Calculated properties

compound & space group & system & method & result & experimental value \\
\hline
orthorhombic MgSe$_{2}$ & Pnnm & - & r2SCAN+rVV10 & phonon-renormalised electron mass (Fröhlich polaron) 0.492 m_e; effective mass of the large hole polaron 0.918 m_e; Fröhlich polaron coupling constant α$_{e}$ of conduction-band electrons 0.72; large electron polaron binding energy 26.8 meV; hole Fröhlich coupling constant α 0.96; large-polaron binding energy E$_{p}$ (holes) 35.8 meV & - \\
cubic CaCsCl$_{3}$ & - & - & PBE & net spin moment 0.00 μB per atom & - \\
monoclinic SnAg$_{2}$Na$_{2}$Te$_{4}$ & C2/m & - & r2SCAN & net spin moment 0.00 μB per atom & - \\
rhombohedral ordered Hf$_{0.75}$Zr$_{2.25}$O & R32 & - & r2SCAN+rVV10 & atomic volume 17.6 Å3/atom & - \\
monoclinic CrInCu$_{2}$S$_{4}$ & Pm & - & r2SCAN & atomic volume 17.9 Å3/atom & - \\
O1-CoO$_{2}$ & P$\bar{3}$m1 & u: 12.0, double counting: following, kelvin: 600 & PBEsol+DMFT at 600 K with U = 12 eV, paramagnetic & paramagnetic DMFT band gap 0.0 eV; correlation-induced mass enhancement calculated with DMFT 2.2; DMFT electronic specific heat coefficient per formula unit 17.9 mJ/(mol K²); largest long-time local moment (z component, paramagnetic DMFT) 0.7 Bohr magnetons; largest DMFT instantaneous on-site magnetic moment (z component) 1.59 Bohr magnetons & - \\
Y3Ni4Ga7 & Immm & - & r2SCAN & ΔE$_{f}$ -0.59 eV/atom & - \\
rhombohedral ordered Mg$_{0.5}$Zn$_{0.5}$Se & R3m & - & PBEsol & Debye characteristic temperature from elastic data 250.4 K & - \\
NaWF7 & Cm & - & r2SCAN & mass density 4.49 g/cm³; atomisation energy per atom 4.63 eV/atom & - \\
FeTiO3 & P-1 & - & r2SCAN+U & maximum local magnetic moment 3.36 Bohr magnetons; E(lowest non-FM order) − E(FM) -5 meV per magnetic atom & FeTiO3 (R-3): ordered moment 4 μB (for Fe, approximate, neutron diffraction) \\
monoclinic AuCsSe$_{2}$ & C2/c & - & r2SCAN, of the electrons alone, at long wavelengths & linear birefringence 0.496; optical index n 2.274 & - \\
rhombohedral SnMg$_{4}$CaSb$_{2}$ & R$\bar{3}$m & - & vdW-DF-cx & mass density 3.82 g/cm³; E$_{hull}$ (compound itself excluded from the hull) 3 meV atom⁻¹ & - \\
monoclinic ordered ScTa$_{0.5}$Nb$_{0.5}$O$_{4}$ & P2 & - & PBE & compression modulus 172 GPa & - \\
orthorhombic VNaCl$_{3}$ & Pnnm & - & PBE & atomic volume 25.2 Å3/atom & - \\
trigonal InBP$_{2}$ & P3m1 & - & PBEsol & ΔE$_{f}$ 0.15 eV/atom & - \\
tetragonal GaFeZnSe$_{4}$ & I$\bar{4}$ & - & r2SCAN & mass density 4.96 g/cm³; atomisation energy per atom 3.32 eV/atom & - \\